{"compound": "tetragonal Bi2O2Se", "space_group": "I4/mmm, tetragonal", "system": "ε = +1.5% along [001], all other strain components zero", "method": "r2SCAN", "calculated minimum direct energy gap [eV]": 1.761}
{"compound": "RbBrF2", "space_group": "R-3m", "system": "on the lattice of KBrF2", "method": "r2SCAN", "remark": "doubtful: a control may not isolate what it is meant to, or may not be quite as described", "calculated minimum direct energy gap [eV]": 3.361}
{"compound": "pyrite-type P2Pt", "method": "LDA", "calculated minimum direct energy gap [eV]": 1.474}
{"compound": "monoclinic Cl2IMg3N", "space_group": "Pm, monoclinic", "method": "AM05", "calculated minimum direct energy gap [eV]": 2.328}
{"compound": "monoclinic C18H14N2S4", "space_group": "P2_1/c, monoclinic", "method": "HSE06+D3(BJ)", "calculated minimum direct energy gap [eV]": 3.161, "orientationally averaged effective hole mass (harmonic average) [m_e]": 4.372}
{"compound": "rhombohedral INaSrTe", "space_group": "R3m, rhombohedral", "system": "constrained to the NaCaTeI lattice", "method": "HSE06", "calculated minimum direct energy gap [eV]": 3.466}
{"compound": "monoclinic Bi6S2Te7", "space_group": "C2/m, monoclinic", "method": "HSE06+D3(BJ)", "calculated minimum direct energy gap [eV]": 0.801}
{"compound": "ScOBr", "space_group": "P4/nmm", "method": "evGW0@PBEsol", "calculated minimum direct energy gap [eV]": 6.579}
{"compound": "cubic Ag3AsSe4", "space_group": "P-43m, cubic", "system": "biaxial ε∥ = -1.6%, (111) plane", "method": "HISS", "remark": "doubtful", "calculated minimum direct energy gap [eV]": 1.159}
{"compound": "monoclinic BiS4Sb3Te2", "space_group": "Cm, monoclinic", "system": "under uniaxial strain of -2% in the [010] direction", "method": "PBEsol+D3(BJ)", "calculated minimum direct energy gap [eV]": 0.610}
{"compound": "rhombohedral COSe", "space_group": "R3m, rhombohedral", "system": "biaxial ε∥ = +1.5%, (10-10) plane", "method": "DD-r2SCANH", "calculated minimum direct energy gap [eV]": 7.672}
{"compound": "hexagonal Mg2O5Y2", "space_group": "P6_3/mmc, hexagonal", "method": "r2SCAN", "calculated minimum direct energy gap [eV]": 3.531}